{"compound": "PtInAl", "space_group": "P4/nmm", "method": "DFT (r2SCAN)", "volume [Å³ per atom]": 19.4}
{"compound": "In₂GaAs₃", "space_group": "P3̄m1", "method": "PET-OMAD-S (machine-learned potential)", "volume [Å³ per atom]": 21.2}